DFT results

Compound, Symmetry, Method, Widening of HSE06's gap by G0W0 [eV]
Ba3PbCl4F4, "P4mm, #99", derived from G0W0 from HSE06, 1.56